First-principles data

CaS₂O₃·6H₂O (P1̄)
functional: r2SCAN+rVV10
elastic stiffness C45: -1.0 GPa
elastic stiffness C46: 2.4 GPa
elastic stiffness C56: 2.5 GPa

Ag₃SeF₂ (Immm)
functional: r²SCAN
elastic stiffness C11: 84.9 GPa
elastic stiffness C12: 50.6 GPa
elastic stiffness C13: 70.7 GPa
elastic stiffness C22: 117 GPa
elastic stiffness C23: 53.7 GPa
elastic stiffness C33: 84.8 GPa

Mn₂RuN (R3m)
functional: r²SCAN
elastic stiffness C11: 305 GPa
elastic stiffness C12: 79.1 GPa
elastic stiffness C13: 98.2 GPa
elastic stiffness C33: 369 GPa
elastic stiffness C44: 99.9 GPa
elastic stiffness C14: -7.5 GPa

Zr₆Zn₂₃As (Fm3̄m)
functional: r²SCAN
elastic stiffness C11: 165 GPa
elastic stiffness C12: 89.3 GPa
elastic stiffness C44: 74.3 GPa

K₃Os(SO₂)(CN)₄·H₂O (P1̄)
functional: r2SCAN+rVV10
elastic stiffness C45: -1.3 GPa
elastic stiffness C46: 1.2 GPa
elastic stiffness C56: 1.8 GPa

MnPd₉Al₂ (P4/mmm)
functional: r²SCAN
elastic stiffness C11: 208 GPa
elastic stiffness C12: 155 GPa
elastic stiffness C13: 160 GPa
elastic stiffness C33: 205 GPa
elastic stiffness C44: 83.2 GPa
elastic stiffness C66: 83.7 GPa

Co₃NbO₈ (Cc)
functional: r2SCAN+U
elastic stiffness C46: 0.5 GPa

La₂CoIr₃P₄ (P4̄m2)
functional: r²SCAN
elastic stiffness C11: 269 GPa
elastic stiffness C12: 116 GPa
elastic stiffness C13: 113 GPa
elastic stiffness C33: 270 GPa
elastic stiffness C44: 90.2 GPa
elastic stiffness C66: 61.4 GPa

Ag3Zn4Al4 (P-1)
functional: r²SCAN
elastic stiffness C11: 116 GPa
elastic stiffness C12: 83.4 GPa
elastic stiffness C13: 83.3 GPa
elastic stiffness C22: 125 GPa
elastic stiffness C23: 63.0 GPa
elastic stiffness C33: 150 GPa

AlRhF₆ (R3̄)
functional: r²SCAN
elastic stiffness C11: 109 GPa
elastic stiffness C12: -6.5 GPa
elastic stiffness C13: 47.6 GPa
elastic stiffness C33: 141 GPa
elastic stiffness C44: 83.3 GPa
elastic stiffness C14: -38.1 GPa

Fe₇Sn₈ (P2/m)
functional: r²SCAN
elastic stiffness C46: -9.8 GPa

Ba₂Ag₃Ga (Imm2)
functional: r²SCAN
elastic stiffness C44: 14.2 GPa
elastic stiffness C55: 8.8 GPa
elastic stiffness C66: 13.0 GPa

SrFe(PO₄)F₂ (P2₁/c)
functional: r2SCAN+U
elastic stiffness C44: 44.8 GPa
elastic stiffness C55: 52.3 GPa
elastic stiffness C66: 29.6 GPa
elastic stiffness C15: -15.6 GPa
elastic stiffness C25: -12.3 GPa
elastic stiffness C35: -5.1 GPa